DFT results

[r2SCAN meta-GGA] Hf4BN3 in #221: volume of the conventional unit cell (8 atoms) = 96.14 Å³